Computed values

Calculations on TaIrCoAl in R3m with DFT (LDA) yield a magnetic moment of 0.00 μB/formula unit.
Calculations on CeNi2B2C in I4/mmm with DFT-r2SCAN yield a total moment μ_tot of 0.54 μB per formula unit.
Calculations on spinel CoCr2O4 in Fd-3m with r2SCAN+D4 yield a total magnetic moment of 3.00 μB/formula unit.
Calculations on TiMnGa2 in P4/mmm with optB88-vdW yield a net moment per formula unit of 2.36 μB.
Calculations on CrRhTeO6 in P-421m with r2SCAN+U yield a magnetic moment of 0.00 μB/formula unit.
With DFT-r2SCAN, we obtain for La3Pd6Zn2 in Im-3m a total spin moment of 0.63 μB per formula unit.
Calculations on Y2MnS4 in Cmc21 with r2SCAN+rVV10 yield a total spin moment of 0.00 μB per formula unit.
With PBE+U, we obtain for KFeTe2 in C2/c a total magnetic moment per formula unit of 0.00 μ_B.